DFT results

S2I2O11 (P21/c), interstitial O by r2SCAN+rVV10 with HSE06 band edges -> zero-phonon line for electron capture in charge state -1 2.18 eV, relaxation energy E_rel (electron capture, initial charge -1) 1.67 eV, mean phonon energy of the q → q − 1 electron-capture transition with q = -1 77 meV, classical energy barrier to non-radiative electron capture by the defect in charge state -1 0.04 eV
Li5ReO6 (C2/m), Zn on Li's site, site 4g at 0 0.32 0 by r2SCAN with HSE06 band edges (remark: further charges may be stable) -> zero-phonon line energy E_ZPL for capture of a hole by the defect with charge 0 2.66 eV, Franck–Condon relaxation energy on hole trapping by the 0 charge state 0.85 eV, average phonon energy for hole capture in charge state 0 80 meV, S (Huang–Rhys, lower bound) for h⁺ capture at q = 0 10.6, emission peak energy for radiative hole capture in charge state 0 1.81 eV